compound	symmetry	case	functional	remark	result
cubic Cu₃AsS₄	P-43m	under uniaxial strain of +2% in the [001] direction	DFT (r2SCAN)	-	density of states within about 0.2 eV of the Fermi energy 0.277 states/eV per atom; ΔE vs. the undeformed cell 1.209 meV/atom; axial stress under uniaxial loading (tensile positive) 1.140 GPa
orthorhombic tungsten mononitride	Pnma	-	TPSS	-	density of states within about 0.2 eV of the Fermi energy 0.420 states/eV per atom
monoclinic Au₅Zn₂Al₂ (001) surface	C2/m	d_slab = 20.7 Å	DFT (r2SCAN)	-	density of states within about 0.2 eV of the Fermi energy 0.244 states/eV per atom
tetragonal CaCuAl (100) surface	I4/mmm	d_slab = 6.5 Å	DFT (r2SCAN)	doubtful	density of states within about 0.2 eV of the Fermi energy 0.348 states/eV per atom
monoclinic Au₃Li₇	C2/m	-	mBEEF	-	density of states within about 0.2 eV of the Fermi energy 0.312 states/eV per atom
cubic Ru₂CoSi	F-43m	-	DFT (r2SCAN)	-	density of states within about 0.2 eV of the Fermi energy 0.549 states/eV per atom; average vF 3.839 10⁵ m/s; spin polarization ratio near the Fermi energy 1.77 %; maximum local spin moment 1.782 μB
tetragonal Ba₂BiI	P4/mmm	-	WC	-	density of states within about 0.2 eV of the Fermi energy 0.131 states/eV per atom; shear modulus (VRH average) 13.13 GPa; E_VRH 34.45 GPa; C11 43.96 GPa; C12 32.89 GPa; C13 6.33 GPa
tetragonal ScRuPtSn (100) surface	I-4m2	d_slab = 4.3 Å	HISS	-	density of states within about 0.2 eV of the Fermi energy 0.243 states/eV per atom
cubic MgTiZnPt	F-43m	-	AM05	-	density of states within about 0.2 eV of the Fermi energy 0.499 states/eV per atom; average vF 2.915 10⁵ m/s
CsCl-type cobalt monosilicide	-	-1.5% biaxial strain parallel to (001)	rSCAN	-	density of states within about 0.2 eV of the Fermi energy 0.465 states/eV per atom; average vF 3.181 10⁵ m/s; spin polarization ratio near the Fermi energy -58.07 %; maximum local spin moment 0.899 μB
hexagonal La₃Zn₄Si₂	P-62m	-	hybrid DFT (HSE06)	-	density of states within about 0.2 eV of the Fermi energy 0.446 states/eV per atom; shear modulus (VRH average) 27.92 GPa; E_VRH 73.43 GPa; C11 78.20 GPa; C12 55.62 GPa; C13 53.04 GPa
TiPdAu	I4mm	-0.5% biaxial strain in the (110) plane	HSEsol	-	density of states within about 0.2 eV of the Fermi energy 0.327 states/eV per atom; average vF 5.332 10⁵ m/s; ΔE vs. the undeformed cell 0.984 meV/atom; mean biaxial stress (tension positive) -2.061 GPa
trigonal PdCd₂	P-3m1	-	hybrid DFT (HSE06)	-	density of states within about 0.2 eV of the Fermi energy 0.295 states/eV per atom; average vF 10.12 10⁵ m/s; shear modulus (VRH average) 16.03 GPa; E_VRH 44.73 GPa; C11 85.71 GPa; C12 58.18 GPa
tetragonal Ga₃PBi₂	P4/mmm	-	MS-PBEl	-	density of states within about 0.2 eV of the Fermi energy 0.461 states/eV per atom
hexagonal TaCu₃	P-6m2	-	optB88-vdW	-	density of states within about 0.2 eV of the Fermi energy 0.505 states/eV per atom; average vF 5.680 10⁵ m/s
rhombohedral YGa₃ (0001) surface	R-3m	d_slab = 9.2 Å	DFT (PBEsol)	-	density of states within about 0.2 eV of the Fermi energy 0.673 states/eV per atom
cubic tricopper silicide	Pm-3m	-	DFT (r2SCAN)	-	density of states within about 0.2 eV of the Fermi energy 0.271 states/eV per atom; average vF 10.17 10⁵ m/s; orientationally averaged unscreened plasma frequency 8.230 eV; (ρλ)_avg over directions 7.854 10⁻¹⁶ Ω m²
tetragonal Ru₃Pt₂Ni	P4/mmm	+1.5% biaxial strain parallel to (100)	hybrid DFT (HSE06)	-	density of states within about 0.2 eV of the Fermi energy 0.909 states/eV per atom; ΔE vs. the undeformed cell 9.606 meV/atom; mean biaxial stress (tension positive) 7.183 GPa
CuAuSn	I4mm	-	AM05	doubtful: the k-mesh, or the interpolation on it, may be too coarse	density of states within about 0.2 eV of the Fermi energy 0.297 states/eV per atom; average vF 10.17 10⁵ m/s
tetragonal CaAu₂Si₂	I4/mmm	-	rSCAN	-	density of states within about 0.2 eV of the Fermi energy 0.258 states/eV per atom
tetragonal ZrPd₅Ag₂ (100) surface	I4/mmm	d_slab = 10.1 Å	DFT (r2SCAN)	-	density of states within about 0.2 eV of the Fermi energy 0.272 states/eV per atom
orthorhombic Ti₅Mo	Cmmm	keeping the V₅Mo lattice	hybrid DFT (HSE06)	-	density of states within about 0.2 eV of the Fermi energy 0.885 states/eV per atom